r²SCAN run on Ba2CuTaTe5 [P21/c] finished: magnetic moment per formula unit = 0.00 μB
r²SCAN run on HgBeCrF4 [P4/n] finished: net magnetic moment = 0.00 μB/formula unit